Computed values

According to r2SCAN+rVV10, tetragonal K5Ir8B8 (I4/mmm, tetragonal) has an atomic volume of 20 Å³/atom. At the RPA@r2SCAN level, rhombohedral NbZrCN (R3m, rhombohedral) shows an E_f of -1.2 eV/atom.